First-principles data

KPuO2(CO3) (P6_3/mmc)
functional: r²SCAN
root-mean-square displacement of oxygen along the c axis at 298 K: 0.142 Å
rms displacement of O perpendicular to c at 298 K: 0.104 Å